Simulation summary

According to r2SCAN, K4CuP2 (space group R-3m, #166) has a cell volume (hexagonal axes, Z = 3) of 697.6 Å³.
According to PBEsol, PbTi2SnS6 (space group P4/mmm) has a unit cell volume (Z = 1) of 206.7 Å³.
At the PBEsol level, CaMgTeSO8 (space group P3m1, #156) shows a unit-cell volume of 167.8 Å³, a number of formula units Z of 1 and a volume per atom of 13.98 Å³.
According to r2SCAN, Hf2Zr2CN3 (space group R-3m) has a cell volume V (hexagonal axes) of 289.2 Å³ and a number of formula units Z of 3.
At the AM05 level, MgLiN (space group P42/mmc) shows a cell volume V (Z = 2) of 69.41 Å³.
According to PET-OMat-S (machine-learned potential), cubic trisodium bismuthide has a unit cell volume (16 atoms) of 458.7 Å³.
At the PBEsol level, ScGaAl2O6 (space group P-3m1, #164) shows a cell volume V of 99.50 Å³, a number of atoms in the cell of 10 and a volume per atom of 9.950 Å³.
At the SevenNet-0 (machine-learned potential) level, barium metaantimonate (space group P-31m, #162) shows a unit cell volume of 147.3 Å³ and a number of atoms in the cell of 9.
At the r2SCAN+SOC level, BaPdSn3 (space group Fmm2, #42) shows a volume of the unit cell of 546.4 Å³, a number of formula units Z of 4 and a volume per atom of 27.32 Å³.
According to r2SCAN, PdZr7W16O64 (space group R3, #146) has a cell volume V (hexagonal axes) of 4594 Å³ and a number of atoms in the cell of 264.
At the r2SCAN+rVV10 level, rubidium magnesium trifluoride (space group Cmcm, #63) shows a conventional cell volume (20 atoms) of 288.0 Å³ and a volume per atom of 14.40 Å³.
According to r2SCAN, Sc12Co6Al (space group Im-3, #204) has a cell volume V (Z = 2) of 719.3 Å³ and a volume per atom of 18.93 Å³.
At the r2SCAN+rVV10 level, La2ZnNiS5 (space group Pnma) shows a unit cell volume (36 atoms) of 739.1 Å³ and a volume per atom of 20.53 Å³.
At the r2SCAN level, rhombohedral Mn5Al8 shows a unit cell volume (hexagonal axes, 78 atoms) of 1128 Å³.
At the HSE06 level, BeCdSi2P4 (space group I-4, #82) shows a volume of the conventional unit cell (Z = 2) of 300.7 Å³.
According to r2SCAN, LaPd2Al3 (space group P6/mmm, #191) has a cell volume (Z = 1) of 111.5 Å³.
At the r2SCAN level, Mg2OsH6 (space group Fm-3m, #225) shows a unit cell volume of 293.4 Å³ and a number of atoms in the cell of 36.
At the PET-MAD-S 1.6 (machine-learned potential) level, GaAlBN3 (space group P3m1, #156) shows a unit-cell volume (6 atoms) of 55.42 Å³.
At the PBEsol level, Ta3NbRu4Sb4 (space group P-43m) shows a unit cell volume of 229.6 Å³, a number of formula units Z of 1 and a volume per atom of 19.13 Å³.
At the rVV10 level, ZrTi3F8 (space group R3m) shows a unit cell volume (hexagonal axes) of 446.9 Å³ and a number of formula units Z of 3.
According to r2SCAN, LiBe3H7 (space group C2) has a cell volume of 181.7 Å³, a number of atoms in the cell of 22 and a volume per atom of 8.260 Å³.
According to r2SCAN, Ti2Pt8Si (space group Immm) has a cell volume of 335.7 Å³, a number of atoms in the cell of 22 and a volume per atom of 15.26 Å³.
According to PBEsol, TaRuSi (space group P2_1/m, #11) has a volume of the conventional unit cell (18 atoms) of 260.0 Å³ and a volume per atom of 14.44 Å³.
At the r2SCAN+rVV10 level, sillenite bismuth silicon oxide shows a conventional cell volume (66 atoms) of 1021 Å³.
At the r2SCAN level, Y2CuO4 (space group Cmce, #64) shows a unit cell volume of 349.7 Å³ and a number of formula units Z of 4.
At the PET-OMAD-S (machine-learned potential) level, Na2LiWO3F3 (space group R3) shows a cell volume (hexagonal axes) of 376.9 Å³ and a number of atoms in the cell of 30.
According to r2SCAN, NaScF4 (space group P31) has a unit-cell volume of 446.0 Å³, a number of formula units Z of 6 and a volume per atom of 12.39 Å³.
At the rev-vdW-DF2 level, ZrAgIn2 (space group P4/mmm, #123) shows a conventional cell volume (Z = 1) of 84.08 Å³.
At the PET-MAD-S 1.6 (machine-learned potential) level, Rb2K2Ag2AsP (space group Pm, #6) shows a unit cell volume (8 atoms) of 244.0 Å³.
According to r2SCAN, LaPdHg (space group P-62m) has a unit cell volume (Z = 3) of 214.0 Å³.
At the PBE level, ZrCrSi2 (space group Immm) shows a cell volume (48 atoms) of 714.7 Å³.
According to r2SCAN, ScGaS2 (space group R-3m) has a conventional cell volume (hexagonal axes, 12 atoms) of 252.0 Å³.